Within r2SCAN with spin–orbit coupling, holes in MgZn(SO4)2 in P21/c is found to have a Seebeck coefficient α for a doping density of 1e+18/cm³ at 900 K of 856 uV/K, a Seebeck coefficient α for a doping density of 1e+19/cm³ at 900 K of 657 uV/K, a Seebeck coefficient α for a doping density of 1e+20/cm³ at 900 K of 459 uV/K and a Seebeck coefficient α for a doping density of 1e+21/cm³ at 900 K of 259 uV/K.